DFT results

## Ba4CoFeN4 (barium cobalt iron nitride) (P2_1/m)
r2SCAN results
calculated smallest direct band-gap energy Eg,dir: 0.41 eV